First-principles data

compound	space group	system	functional	result
KNa₄CuO₂Se	No. 123	+3% uniaxial strain along [001]	MACE-MPA-0+D3(BJ) (machine-learned potential)	total energy per atom referenced to zero strain 3.523 meV per atom; stress along the uniaxial loading direction (positive for tension) 1.703 GPa
In5GaAl2O12	P1	-	HSE06	calculated band gap Eg 3.51 eV